r²SCAN gives rhombohedral Cs2Rb2HgSb2 in R-3m an elastic constant C13 of 6.38 GPa, an elastic constant C33 of 28.87 GPa, an elastic constant C44 of 1.98 GPa, a Poisson's ratio (Hill average) of 0.339, a longitudinal speed of sound in a polycrystal of 2.066 km/s and a transverse speed of sound in a polycrystal of 1.019 km/s. HSE06 predicts that Zr2GaB in R-3m has an elastic constant C13 of 81.41 GPa, an elastic constant C33 of 119.1 GPa, an elastic constant C44 of 70.93 GPa, a Poisson's ratio (Hill average) of 0.277, a longitudinal speed of sound in a polycrystal of 5.483 km/s and a transverse speed of sound in a polycrystal of 3.046 km/s. HSE06 gives tetragonal IrAgCu2 in P4/mmm an elastic constant C13 of 133.1 GPa, an elastic constant C33 of 164.2 GPa, an elastic constant C44 of 75.65 GPa, a Poisson's ratio (Hill average) of 0.362, a longitudinal speed of sound in a polycrystal of 4.122 km/s and a transverse speed of sound in a polycrystal of 1.917 km/s. PBEsol gives LaAgOSe in P4/nmm an elastic constant C13 of 54.79 GPa, an elastic constant C33 of 87.80 GPa, an elastic constant C44 of 36.62 GPa, a Poisson's ratio (Hill average) of 0.288, a longitudinal speed of sound in a polycrystal of 4.175 km/s and a transverse speed of sound in a polycrystal of 2.280 km/s.